The (010) surface of Mn5Fe in Cmmm (ending in 2 Mn over MnFe) was studied in r2SCAN, where its tensile surface stress averaged over directions equals 0.0 N/m.